First-principles data

formula & space group & theory & result \\
\hline
Ca$_2$YMg$_2$ & Cmmm, #65 & r2SCAN meta-GGA & average Bader charge of Ca 0.90 e; average Bader charge of Y 0.89 e; average Bader charge of Mg -1.35 e \\
Y2Zn5Ga & Cmcm & r2SCAN meta-GGA & average Bader charge of Y 1.66 e; average Bader charge of Zn -0.46 e; average Bader charge of Ga -1.04 e \\